tetragonal Sr$_{2}$PdCuN (space group P4/mmm) was studied in PBEsol, where its unit cell volume (Z = 1) equals 100.5 Å³ and its volume per atom equals 20.11 Å³.